crystal	space group	functional	remark	result
C4O6	P21/c, #14	HSE06+D3(BJ)	-	conventional cell volume (20 atoms) 238.6 Å³
Tl3GaS4	I422	LDA	-	conventional cell volume 364.8 Å³; number of atoms in the cell 16
MoAl6O12	R-3, #148	PET-OMAD-S (machine-learned potential)	-	conventional cell volume (hexagonal axes, 57 atoms) 516.4 Å³; volume per atom 9.060 Å³
SnHgN2	R3m, #160	PET-MAD-S 1.6 (machine-learned potential)	-	conventional cell volume (hexagonal axes) 196.0 Å³; number of atoms in the cell 12; volume per atom 16.34 Å³
Ga4AlN5	I4/m, #87	PET-OMAD-S+D3(BJ) (machine-learned potential)	-	conventional cell volume (20 atoms) 180.3 Å³
CdZn4Se3Te2	R3m	PBEsol	-	conventional cell volume (hexagonal axes) 769.7 Å³; number of formula units Z 3
Sc2Te3	Fddd, #70	r2SCAN	-	conventional cell volume 2435 Å³; number of atoms in the cell 80; volume per atom 30.44 Å³
Ca2BiSb	R3m	PET-OMat-S (machine-learned potential)	-	conventional cell volume (hexagonal axes) 414.6 Å³; number of formula units Z 3
CaNi2Ga2	I4/mmm	r2SCAN	-	conventional cell volume 165.5 Å³; number of formula units Z 2
Zr2LaNaO6	Fm-3m, #225	PBEsol	-	conventional cell volume 551.5 Å³; number of atoms in the cell 40
Li5Al10Nb3V2N20	P21	SCAN	-	conventional cell volume (80 atoms) 880.8 Å³
RuCuO4	Cmmm, #65	r2SCAN	-	conventional cell volume (12 atoms) 120.7 Å³; volume per atom 10.06 Å³
CoCaSi2O6 pyroxene	-	r2SCAN+U	-	conventional cell volume (40 atoms) 445.2 Å³
Hg4SSeTe2	Cm	PET-OMat-S (machine-learned potential)	-	conventional cell volume (16 atoms) 525.7 Å³
Tl5BiO4	C2/m	optB86b-vdW	-	conventional cell volume (Z = 2) 423.6 Å³; volume per atom 21.18 Å³
PtPdAl2	Fm-3m	PBEsol	-	conventional cell volume 227.1 Å³; number of atoms in the cell 16
TaMoTe4	Pmn21	rVV10	-	conventional cell volume (Z = 2) 325.0 Å³
ZnTl2S4	P21/m, #11	r2SCAN+rVV10	-	conventional cell volume 335.7 Å³; number of atoms in the cell 14
In2SrBaP2	P-3m1, #164	MACE-MPA-0 (machine-learned potential)	-	conventional cell volume 177.4 Å³; number of formula units Z 1
RbBF4	P-43m, #215	r2SCAN	-	conventional cell volume (24 atoms) 383.0 Å³
SrAlSi	P-6m2	PBE+D3(BJ)	-	conventional cell volume (3 atoms) 72.39 Å³
Be2Ge2PSbAs2	C2	PBEsol	doubtful: it relaxed to a cell whose proportions differ from the given one's by over 8%	conventional cell volume 323.4 Å³; number of atoms in the cell 16; volume per atom 20.22 Å³
Cs3H2F	P-3m1	PBEsol+D3	-	conventional cell volume 169.2 Å³; number of formula units Z 1
IrAgK2H6	P-3m1, #164	PBEsol	-	conventional cell volume 147.6 Å³; number of formula units Z 1